First-principles data

Compound	Symmetry	Method	Hyperbolic bandwidth [eV]	CIELAB chroma C*_ab	Color coordinate L*	a*	CIELAB yellow-blue coordinate b*	Minimum ħω_p over polarizations [eV]
V₄SiC₂	Cmcm	DFT (r2SCAN)	0.00	7	78	1	7	2.52
Y₃Al	P6₃/mmc	DFT (r2SCAN)	0.00	3	76.2	0.00	3	2.41